First-principles data

With r2SCAN meta-GGA, we obtain for the C<sub>3</sub>In<sub>2</sub>S<sub>6</sub>Zr<sub>6</sub> (0001) surface (R-3, No. 148) (slab: large) a hydrogen adsorption energy calculated with the r²SCAN functional of 0.68 eV.

Calculations on PbSn4S5 (R-3m) with r2SCAN meta-GGA yield a lowest optical-branch frequency at the BZ center (negative for an imaginary mode) of -69.01 cm⁻¹.

With r2SCAN meta-GGA, we obtain for Ca<sub>3</sub>GeNi<sub>2</sub>O<sub>15</sub>Si<sub>3</sub> (P-1, No. 2) a cell volume per atom of 10.7 A^3/atom.

Calculations on Cr<sub>6</sub>NbV<sub>5</sub> (Immm, No. 71) with r2SCAN meta-GGA yield a μ_0M_s of 0.31 T and a spin polarization at the Fermi level of -72 %.

With G0W0@r2SCAN+U, we obtain for AgNi<sub>2</sub>O<sub>6</sub>Te (P1, No. 1) (start: r²SCAN+U) a conduction-band-edge exchange splitting Δ<sub>ex</sub> (G₀W₀/r²SCAN+U) of 1.39 eV and an energy separation between the spin-up and spin-down VBMs in one-shot GW starting from r2SCAN+U of 0.13 eV.

Calculations on CeCrCsO<sub>4</sub> (Imma, No. 74) with r2SCAN+U yield a μ_0M_s of 0.31 T.

Calculations on Al<sub>2</sub>GeMgO<sub>6</sub> (C2/c, No. 15) with HSE06 hybrid DFT yield a computed E<sub>g</sub> (direct) of 4.66 eV and a computed E<sub>g</sub> (with SOC) of 4.66 eV.

With r2SCAN meta-GGA, we obtain for the (10-10) surface of delta-AuSn (P63/mmc) a surface energy γ of 0.63 J m⁻².

With r2SCAN meta-GGA, we obtain for the XPS Mn 2p signal of MnO<sub>3</sub>Si clinopyroxene (reference: ferromagnetic MnP, in space group 62) an initial-state term of the binding energy shift ΔE<sub>B</sub> of -2.00 eV.

With r2SCAN+rVV10, we obtain for Br<sub>4</sub>Cs<sub>2</sub>I<sub>2</sub>Se (I4/mmm, No. 139) an energy above the hull (EAH) of 15 meV atom⁻¹, an atomization energy per atom of 2.47 eV/atom, a density ρ of 4.63 g/cm3 and a ΔE<sub>f</sub> with SOC of -1.009 eV/atom.

With r2SCAN meta-GGA, we obtain for CuGe<sub>6</sub>Ho<sub>2</sub> (Amm2, No. 38) an avg. Bader charge (Ho) of 1.55 e, an avg. Bader charge (Cu) of -0.40 e and an avg. Bader charge (Ge) of -0.45 e.

Calculations on 6H SiC (0001)B on a ZnGeN<sub>2</sub> (100) substrate with r2SCAN+rVV10 yield a work of separation of 2.94 J m⁻², a shortest film–substrate distance of 1.67 Å and a dipole potential step across the interface of 0.03 eV.

Calculations on the scheelite GeHfO<sub>4</sub> (001) surface with band alignment in G0W0 (on r2SCAN's bands) yield a surface G₀W₀ ionisation potential (IP) of 9.38 eV and a surface one-shot GW electron affinity at the most stable facet of 2.47 eV.

Calculations on Sc3CrO6 (R-3) with rev-vdW-DF2 yield a total magnetic moment per atom of 0.30 μB per atom.

Calculations on Na2ZrBr6 (R-3) with r2SCAN+rVV10 yield an ab-plane hole mass of 2.7 m_e and a c-axis hole effective mass of 0.58 m_e.

Calculations on Bi<sub>3</sub>InLaMg (P2<sub>1</sub>/m, No. 11) with r2SCAN+rVV10 yield a lanthanum 5d occupation number per atom of 2.0, a lanthanum 4f occupation number per atom of 0.2, a lanthanum 4f band centre (filled states only, Fermi level at zero) of -1.62 eV, an indium 5s occupation number per atom of 1.2, an indium 5s band centre (filled states only, Fermi level at zero) of -5.87 eV and an indium 5p occupation number per atom of 1.8.

Calculations on Cl<sub>6</sub>IrK (C2/c, No. 15) with r2SCAN+rVV10 yield an Ir spin moment magnitude (with SOC) of 0.71 μ_B.

Calculations on InNiSe<sub>3</sub>Zr (P2<sub>1</sub>/m, No. 11) with r2SCAN meta-GGA yield a nickel 3d occupation number per atom of 8.8, a nickel 3d band centre (filled states only, Fermi level at zero) of -1.73 eV, an indium 5s occupation number per atom of 1.8, an indium 5s band centre (filled states only, Fermi level at zero) of -3.60 eV, an indium 5p occupation number per atom of 1.0 and a zirconium 4d occupation number per atom of 2.8.

With HSE06 hybrid DFT, we obtain for interstitial F in amorphous InGaZnO4 (mean over sites, Fermi level at the valence band's top, against F2 molecules) (remark: this method failed its lab check; a learned potential made the glass; the carrier often lies away from the defect) a defect formation energy (q = 0) of -0.79 eV.

With r2SCAN meta-GGA, we obtain for Ca2ScPd3 (P4/mmm) an average Bader volume of Ca of 13.6 Å^3, an average Bader volume of Sc of 10.9 Å^3 and an average Bader volume of Pd of 27.9 Å^3.

Calculations on Li<sub>10</sub>Mg<sub>4</sub>O<sub>9</sub> (P4<sub>2</sub>/nmc, No. 137) with r2SCAN meta-GGA yield a shear elastic modulus of 66 GPa and a Young's modulus of 163 GPa.

With DFT (PBEsol), we obtain for Mg<sub>2</sub>O<sub>7</sub>V<sub>2</sub> (P-1, No. 2) (under biaxial strain of -3% in the (010) plane) a lowest optical-branch frequency at the BZ center (negative for an imaginary mode) of 72.84 cm⁻¹, a mean clamped-ion dielectric constant of 4.131 and a static refractive index n(0) averaged over directions of 2.032.

Calculations on F<sub>13</sub>KSb<sub>4</sub> (I-4, No. 82) with r2SCAN meta-GGA yield a fluorine 2p occupation number per atom of 5.6 and a band center ε_2p − E<sub>VBM</sub> of occupied F states of -3.14 eV.

With HSE06 hybrid DFT, we obtain for the Ag<sub>2</sub>SrTe<sub>2</sub> (0001) surface (P-3m1, No. 164) (outermost layer Ag, subsurface Te, from the bulk band edges) a surface ionization energy of 5.16 eV.